Simulation summary

Ti2Nb2WRu3 (P4mm) / GGA-PBEsol / volume per atom 15.1 Å3/atom
Si (Ia-3) / modified Tersoff (force field) (remark: without LO-TO splitting) / top zone-centre optical mode 517 1/cm; vs experimental value: Si (Fd-3m): highest zone-centre phonon = 520 cm⁻¹ (Raman scattering)